orthorhombic Cs2AgSb (Cmcm, no. 63)
functional: r2SCAN
volume of the conventional unit cell: 680.2 Å³
number of atoms in the cell: 16